Hg in Pd at 450 K by DFT-r2SCAN -> GB segregation free energy -0.206 eV, segregation energy at the most favorable site -0.389 eV, solute misfit volume 4.778 Å³
Ta(Ag) alloy at 400 K by DFT-r2SCAN -> GB segregation free energy -0.470 eV, segregation energy at the most favorable site -0.411 eV, solute misfit volume -1.302 Å³
Al(O) alloy at 900 K by DFT-r2SCAN -> GB segregation free energy -0.316 eV, segregation energy at the most favorable site -0.207 eV, solute misfit volume 9.61 Å³
Al(C) alloy at 850 K by DFT-r2SCAN -> GB segregation free energy -0.461 eV, segregation energy at the most favorable site -0.771 eV, solute misfit volume 6.55 Å³